First-principles data

Ca3Ni2 (R-3) was studied in r²SCAN, where its energy above the hull (EAH) equals 83 meV per atom, its atomization energy per atom equals 3.13 eV per atom, its N(E$_{F}$) equals 0.47 per eV per atom, its Sommerfeld constant without mass enhancement equals 5.55 mJ/(mol K²) and its mass per unit volume equals 3.21 g/cm^3.

Within r²SCAN, Al$_{23}$Ni$_{6}$Yb$_{4}$ (C2/m) is found to have an energy above the hull (EAH) of 0.0 meV per atom, an atomization energy per atom of 4.10 eV per atom, a N(E$_{F}$) of 0.31 per eV per atom, a Sommerfeld constant without mass enhancement of 23.8 mJ/(mol K²), a mass per unit volume of 5.22 g/cm^3 and a ΔH$_{f}$ (incl. SOC) of -0.510 eV per atom.

Within r²SCAN, AuCa$_{2}$SrBa (P4/mmm) is found to have an energy above the hull (EAH) of 59 meV per atom, an atomization energy per atom of 2.62 eV per atom, a N(E$_{F}$) of 0.73 per eV per atom, a Sommerfeld constant without mass enhancement of 8.60 mJ/(mol K²), a mass per unit volume of 3.74 g/cm^3 and a ΔH$_{f}$ (incl. SOC) of -0.343 eV per atom.

Within r²SCAN, La3Ni2Si7 (Cmmm) is found to have an energy above the hull (EAH) of 136 meV per atom, an atomization energy per atom of 5.08 eV per atom, a N(E$_{F}$) of 0.31 per eV per atom, a Sommerfeld constant without mass enhancement of 8.9 mJ/(mol K²) and a mass per unit volume of 5.43 g/cm^3.